| Crystal | Space group | Functional | Result |
|---|---|---|---|
| Cs2CrSnCl6 | C2/c | r2SCAN+U+rVV10 | cell volume V (Z = 4) 1253 Å³; volume per atom 31.33 Å³ |
| PdS6Ti2 | No. 2 | PET-OMAD-S+D3(BJ) (machine-learned potential) | cell volume V (Z = 1) 150.8 Å³ |
| O3SnZn | No. 12 | PBEsol | cell volume V 245.4 Å³; number of formula units Z 4 |
| B1 MnO | - | vdW-DF-cx | cell volume V (Z = 4) 84.24 Å³ |
| Cl6HfHg | No. 148 | r2SCAN | cell volume V (hexagonal axes, 24 atoms) 616.6 Å³ |
| Bi2K2MgSr | No. 26 | r2SCAN+rVV10 | cell volume V 420.5 Å³; number of formula units Z 2 |
| KNaCdSnS4 | I-4 | SCAN+rVV10 | cell volume V (16 atoms) 414.7 Å³; volume per atom 25.92 Å³ |
| ScInAlN3 | P-3m1 | r2SCAN | cell volume V (Z = 2) 128.9 Å³; volume per atom 10.74 Å³ |